Simulation summary

Calculations on monoclinic RhNb5Te12 (C2/m, no. 12) with r²SCAN+rVV10 yield a net magnetization of 0.1 Bohr magnetons per atom.
With DFT (r2SCAN), we obtain for rhombohedral Mg3CrTa3N8 (R-3m, no. 166) a net magnetization of 0.0 Bohr magnetons per atom.